Simulation summary

According to DFT-PBEsol, Pb4GeTe5 (space group R-3m) has a unit-cell volume (hexagonal axes, 30 atoms) of 953.9 Å³ and a volume per atom of 31.80 Å³.